{"compound": "Au4Cu6Pd2Y", "space_group": "Immm", "method": "r2SCAN", "magnetic moment [μB/formula unit]": 0.00}
{"compound": "Cs8AlO4", "space_group": "Ibam", "method": "r2SCAN", "magnetic moment [μB/formula unit]": 0.51}
{"compound": "CaI2", "space_group": "P-3m1", "method": "rev-vdW-DF2", "magnetic moment [μB/formula unit]": 0.00}
{"compound": "Fe3Pt3V2", "space_group": "C222", "method": "PBEsol", "remark": "doubtful; another spin order may be lower", "magnetic moment [μB/formula unit]": 5.27}
{"compound": "Co6MoW", "space_group": "P-6m2", "method": "r2SCAN", "remark": "other calculations of this phase find no net moment", "magnetic moment [μB/formula unit]": 2.98}
{"compound": "CsZnPuTe3", "space_group": "Cmcm", "method": "r2SCAN+rVV10", "magnetic moment [μB/formula unit]": 5.00}
{"compound": "NaCoH4", "space_group": "Cmcm", "method": "PBE", "magnetic moment [μB/formula unit]": 0.00}
{"compound": "CsZrIBr6", "space_group": "P-1", "method": "r2SCAN+rVV10", "magnetic moment [μB/formula unit]": 0.00}